Simulation summary

Compound, Space group, Case, Functional, Result
FeCeGe3, I4mm, (001) surface plane, RPBE, "DFT-RPBE H2 dissociation barrier starting from the gas-phase molecule 0.37 eV; final-state energy EFS for H2 dissociation (adjacent fragments, RPBE) -0.27 eV; transition-state energy ETS for dissociative adsorption of H2 with the RPBE functional 0.37 eV"
MnHfAs2, P-3m1, (10-10) surface plane, RPBE, "DFT-RPBE H2 dissociation barrier starting from the gas-phase molecule 0.65 eV; transition-state energy ETS for dissociative adsorption of H2 with the RPBE functional 0.65 eV; final-state energy EFS for H2 dissociation (adjacent fragments, RPBE) 0.58 eV"
InPtLa, P-62m, (11-21) surface plane, RPBE, "DFT-RPBE H2 dissociation barrier starting from the gas-phase molecule 0.17 eV; transition-state energy ETS for dissociative adsorption of H2 with the RPBE functional 0.17 eV; final-state energy EFS for H2 dissociation (adjacent fragments, RPBE) -0.23 eV"